When Ca2AgZn (P4/mmm) is calculated with r2SCAN+SOC, the unit cell volume is 98.74 Å³ and the number of formula units Z is 1.
We ran r²SCAN on tetragonal Pt₃NdB (P4mm) and found that its unit cell volume is 82.10 Å³, its number of formula units Z is 1 and its volume per atom is 16.42 Å³.
We ran PBE on cubic NbNdN₂ (Fd3̄m) and found that its unit cell volume is 852.5 Å³ and its number of atoms in the cell is 64.
We ran r2SCAN-L on orthorhombic InZr₃ (Pmmm) and found that its unit cell volume (Z = 1) is 90.80 Å³.
We ran r2SCAN+D3(BJ) on 2H-tin(IV) sulfide and found that its unit cell volume (3 atoms) is 69.04 Å³.
We ran PBE+U on orthorhombic Fe₂F₇ (Imma) and found that its unit cell volume is 571.7 Å³ and its number of formula units Z is 4.
We ran MACE-MPA-0 (machine-learned potential) on rhombohedral OsNbAg₂O₆ (R3̄) and found that its unit cell volume (hexagonal axes, 30 atoms) is 364.6 Å³.
We ran r²SCAN on orthorhombic ZrMgSb₂O₈ (Immm) and found that its unit cell volume is 282.5 Å³ and its number of atoms in the cell is 24.
When tetragonal InAgCa₂Te₄ (I4̄2m) is calculated with HSE06, the unit cell volume (Z = 2) is 630.8 Å³.
When orthorhombic potassium hydroxide (Cmcm) is calculated with r²SCAN, the unit cell volume (12 atoms) is 175.3 Å³ and the volume per atom is 14.61 Å³.
When tetragonal Fe₁₂Pt₃Co (P4/mmm) is calculated with PBEsol, the unit cell volume (Z = 1) is 194.9 Å³.
When monoclinic Zn₈HgMgSe₆Te₄ (C2) is calculated with SOGGA, the unit cell volume is 1010 Å³ and the number of formula units Z is 2.
When monoclinic Al₂La₈Sb₂SeS₃ (C2/m) is calculated with r²SCAN, the unit cell volume is 968.3 Å³ and the number of formula units Z is 2.
When orthorhombic RhFe₃Hf₄ (Pmmm) is calculated with PBEsol, the unit cell volume is 122.6 Å³, the number of atoms in the cell is 8 and the volume per atom is 15.33 Å³.
We ran r²SCAN on tetragonal STO (I4/m) and found that its unit cell volume is 565.4 Å³ and its number of atoms in the cell is 40.
We ran r²SCAN on La2AgAu4Ge3 (P-4m2) and found that its unit cell volume (Z = 1) is 213.3 Å³.
We ran r2SCAN+rVV10 on rhombohedral PtCu₂CsCl₈ (R3̄) and found that its unit cell volume (hexagonal axes, Z = 3) is 882.4 Å³.
When ZrNbC2 (R-3m) is calculated with r²SCAN, the unit cell volume (hexagonal axes, Z = 3) is 145.0 Å³ and the volume per atom is 12.08 Å³.
We ran r2SCANh on tetragonal TaSr₂O₃N (P4₂/m) and found that its unit cell volume (28 atoms) is 411.0 Å³.
We ran r²SCAN on tetragonal ZnNi₇Sb₂ (I4/mmm) and found that its unit cell volume (20 atoms) is 273.6 Å³.
We ran PBEsol on tetragonal Au₂PtMn (P4/mmm) (remark: not the ground state) and found that its unit cell volume is 63.01 Å³ and its number of atoms in the cell is 4.
When monoclinic Ni₂GeSi (P2₁/m) is calculated with PBEsol, the unit cell volume is 99.84 Å³ and the number of atoms in the cell is 8.
When CaMgTe2 (P3m1) is calculated with r2SCAN+rVV10, the unit cell volume is 133.4 Å³ and the number of formula units Z is 1.
When rhombohedral SnHgSe₂ (R3̄m) is calculated with MACE-MPA-0 (machine-learned potential), the unit cell volume (hexagonal axes, Z = 3) is 310.8 Å³.
When Mg2Si2PSb2As (C2) is calculated with HSE06, the unit cell volume is 411.0 Å³, the number of atoms in the cell is 16 and the volume per atom is 25.69 Å³.
We ran PBEsol on BiCuSeO (P4/nmm) and found that its unit cell volume (Z = 2) is 134.9 Å³ and its volume per atom is 16.86 Å³.
We ran PBEsol on orthorhombic HfP₂S₆ (Fdd2) and found that its unit cell volume (Z = 8) is 1949 Å³.
We ran vdW-DF-cx on rock-salt lead(II) selenide and found that its unit cell volume is 235.3 Å³, its number of formula units Z is 4 and its volume per atom is 29.42 Å³.
When tetragonal CaSr₂Si₂ (P4/mbm) is calculated with r²SCAN, the unit cell volume (Z = 2) is 299.3 Å³.
We ran r²SCAN on Nb2Mn3Si (P63/mmc) and found that its unit cell volume (12 atoms) is 164.0 Å³.
When ScCuNiSn (F-43m) is calculated with HSE06, the unit cell volume is 249.8 Å³ and the number of formula units Z is 4.
We ran sX-LDA on L12 SnPt₃ (Pm3̄m) and found that its unit cell volume (4 atoms) is 63.02 Å³.